DFT results

Sc8ZrN6 (space group R-3), helium at an interstitial site (He_i); DFT-r2SCAN; binding energy (BE) of one additional He atom -1.92 eV; V(host + one He atom) − V(host) 4.7 Å³; net spin moment change of the simulation cell after inserting one helium atom 0.00 Bohr magnetons